Calculated properties

[r²SCAN+rVV10] Am3SbTe2 (Immm): volume of the conventional unit cell = 390.8 Å³, number of atoms in the cell = 12, volume per atom = 32.57 Å³
[SevenNet-l3i5 (machine-learned potential)] Sr2FeH6 (Fm-3m): volume of the conventional unit cell (36 atoms) = 414.2 Å³
[SevenNet-0 (machine-learned potential)] strontium tin sulfide (SrSn3S4) (R-3m): unit cell volume (hexagonal axes) = 621.8 Å³, number of atoms in the cell = 24
[r²SCAN] lithium rhodium zinc boride (Li2Rh2Zn2B) (I4/mmm): volume of the conventional unit cell (Z = 2) = 220.2 Å³
[GGA-PBEsol] Rb-Li-La compound RbLi4La (P6/mmm): unit cell volume = 209.2 Å³, number of formula units Z = 1, volume per atom = 34.86 Å³
[PET-OMat-S (machine-learned potential)] Cs2YbCl4 (I4/mmm): cell volume = 490.8 Å³, number of atoms in the cell = 14, volume per atom = 35.06 Å³
[HSE] La6As2S (C2/m): unit cell volume = 551.9 Å³, number of formula units Z = 2
[r²SCAN+rVV10] rock-salt PbSe: volume of the unit cell = 231.8 Å³, number of atoms in the cell = 8